First-principles data

BHfN2Cl (I-4m2, no. 119); vdW-DF-cx; unit-cell volume 134.1 Å³; number of formula units Z 2
In2PI (P3m1); PBE+D3(BJ); unit-cell volume (12 atoms) 344.1 Å³; volume per atom 28.67 Å³
SnSiSe3 (P-31m, no. 162); r2SCAN+rVV10; unit-cell volume (Z = 2) 255.6 Å³
Hf3SnSe6Te2 (Cm, no. 8); rVV10; unit-cell volume (Z = 2) 670.3 Å³; volume per atom 27.93 Å³
CuHg2AlSe4 (I-42m, no. 121); PET-OMat-S (machine-learned potential); unit-cell volume (16 atoms) 419.0 Å³
potassium disulfide (P-62m, no. 189); r2SCAN+rVV10; unit-cell volume (Z = 3) 357.2 Å³
silicon arsenide (P-3m1, no. 164); r2SCAN+D4; unit-cell volume (Z = 2) 92.08 Å³
Cr3FeO6 (R3, no. 146); rigid-ion Morse (force field); unit-cell volume (hexagonal axes) 292.3 Å³; number of atoms in the cell 30; volume per atom 9.745 Å³
tricobalt tetrasulfide (Fd-3m, no. 227); BLYP; unit-cell volume (Z = 8) 882.6 Å³
InSb2 (P-3m1, no. 164); r²SCAN; unit-cell volume 86.85 Å³; number of formula units Z 1
Li10MgCd2H16 (R-3m, no. 166); r²SCAN; unit-cell volume (hexagonal axes) 816.1 Å³; number of formula units Z 3
YLuSc2InN5 (C2); HSE; unit-cell volume 506.8 Å³; number of formula units Z 4
La3BiO6 (C2/m, no. 12); r²SCAN; unit-cell volume (40 atoms) 654.8 Å³
CdCr2Al2O7 (C2/c); PBE+U; unit-cell volume (Z = 4) 637.4 Å³
Pb2ScNbO6 (P4/mmm); GGA-PBEsol; unit-cell volume 132.3 Å³; number of formula units Z 1; volume per atom 13.23 Å³
lanthanum orthoantimonate (I4_1/a, no. 88); DFT-LDA; unit-cell volume (24 atoms) 329.0 Å³; volume per atom 13.71 Å³